DFT results

When tetragonal ZrSiO₄ [I4₁/amd] is calculated with rigid-ion Morse (force field), the unit-cell volume is 262.0 Å³, the number of formula units Z is 4 and the volume per atom is 10.92 Å³.

We ran PBE+D2 on L12 ScAl₃ and found that its cell volume is 68.86 Å³, its number of atoms in the cell is 4 and its volume per atom is 17.22 Å³.

We ran DFT (r2SCAN) on hexagonal TaNb₃N₄ [P-6m2] and found that its unit-cell volume is 86.81 Å³, its number of formula units Z is 1 and its volume per atom is 10.85 Å³.

We ran DFT (r2SCAN) on tetragonal GeSiSe₄ [I-4] and found that its cell volume is 2599 Å³ and its number of formula units Z is 8.

We ran PET-OMat-S (machine-learned potential) on hcp Ti and found that its unit cell volume is 34.64 Å³ and its number of atoms in the cell is 2.

When hexagonal K₂NaBi [P6₃/mmc] is calculated with r²SCAN+rVV10, the unit cell volume is 309.8 Å³ and the number of formula units Z is 2.

When GaAl4Sb5 [Imm2] is calculated with hybrid DFT (HSE06), the unit cell volume is 586.0 Å³ and the number of atoms in the cell is 20.

We ran DFT (r2SCAN) on orthorhombic NaBO₂ [Pna2₁] and found that its unit-cell volume (16 atoms) is 136.0 Å³.

When hexagonal CrN₂ [P6₃/mmc] is calculated with PET-OMat-S (machine-learned potential), the cell volume V (Z = 2) is 47.33 Å³.

When monoclinic FeOBr [P2/c] is calculated with r²SCAN+rVV10, the cell volume is 106.6 Å³ and the number of formula units Z is 2.

When cubic Ba₂ZrHfO₆ [Fm-3m] is calculated with DFT (PBEsol), the unit-cell volume is 578.0 Å³ and the number of formula units Z is 4.

We ran DFT (r2SCAN) on Li3Ni2In3 [R3m] and found that its cell volume (hexagonal axes) is 371.3 Å³, its number of formula units Z is 3 and its volume per atom is 15.47 Å³.

We ran DFT (r2SCAN) on hexagonal YRh₂Al₃ [P6/mmm] and found that its volume of the conventional unit cell is 306.9 Å³, its number of formula units Z is 3 and its volume per atom is 17.05 Å³.

We ran hybrid DFT (HSE06) on LaMnSi3 [I4mm] and found that its conventional cell volume is 172.9 Å³, its number of atoms in the cell is 10 and its volume per atom is 17.29 Å³.

We ran rigid-ion Morse (force field) on orthorhombic TiSiO₄ [Cmmm] and found that its unit-cell volume (12 atoms) is 112.4 Å³.

We ran PBE+U on trigonal K₂Bi₂Mn₂O₇ [P-3m1] and found that its unit cell volume is 270.8 Å³ and its number of atoms in the cell is 13.